Computed values

When Mo2O3 (molybdenum(III) oxide) [R-3c] is calculated with Boltzmann equation in r2SCAN+rVV10 (remark: without scattering by electrons), the κ_ph anisotropy ratio (max/min, 300 K, r2SCAN-BTE) is 1.42, the 300 K lattice thermal conductivity (LTC) in the lowest-κ direction from r2SCAN Boltzmann transport calculations is 36.64 W/(m K), the lattice thermal conductivity (κ_xx + κ_yy + κ_zz)/3 at 300 K (r2SCAN, BTE) is 41.76 W/(m K) and the mean phonon thermal conductivity κ_ph at 300 K and 20 nm grain size calculated using r2SCAN with van der Waals corrections is 10.64 W/(m K).
When Mg2ScCr3S8 [R-3m] is calculated with Boltzmann equation in r2SCAN+rVV10 (remark: without scattering by spins), the κ_ph anisotropy ratio (max/min, 300 K, r2SCAN-BTE) is 1.04, the 300 K lattice thermal conductivity (LTC) in the lowest-κ direction from r2SCAN Boltzmann transport calculations is 15.20 W/(m K) and the average lattice thermal conductivity at 300 K (r2SCAN+rVV10) is 15.38 W/(m K).
We ran Boltzmann equation in r2SCAN on PtTe [P42/mmc] (remark: without scattering by electrons) and found that its κ_ph anisotropy ratio (max/min, 300 K, r2SCAN-BTE) is 1.36, its 300 K lattice thermal conductivity (LTC) in the lowest-κ direction from r2SCAN Boltzmann transport calculations is 15.25 W/(m K) and its avg. lattice thermal conductivity (LTC) at 300 K with the r2SCAN meta-GGA is 19.0 W/(m K).
When K3LiIrO4 [C2/c] is calculated with Boltzmann equation in r2SCAN (remark: without scattering by spins), the κ_ph anisotropy ratio (max/min, 300 K, r2SCAN-BTE) is 2.09, the 300 K lattice thermal conductivity (LTC) in the lowest-κ direction from r2SCAN Boltzmann transport calculations is 1.05 W/(m K) and the avg. lattice thermal conductivity (LTC) at 300 K with the r2SCAN meta-GGA is 1.56 W/(m K).